| Formula | Symmetry | Functional | Result |
|---|---|---|---|
| La4N2S3 | Pnnm | HSE06 with spin–orbit coupling | undoped electrical conductivity over relaxation time along the a axis at 900 K 5.7e-05 ×10¹⁸ per Ω m s; intrinsic σ/τ along b at 900 K 1.7e-05 ×10¹⁸ per Ω m s; intrinsic σ/τ along c at 900 K 4.4e-05 ×10¹⁸ per Ω m s |
| LaAu2Al3 | P6/mmm | DFT-r2SCAN | stiffness matrix element C11 164 GPa; stiffness matrix element C12 67.0 GPa; stiffness matrix element C13 74.8 GPa; stiffness matrix element C33 209 GPa; stiffness matrix element C44 57.7 GPa |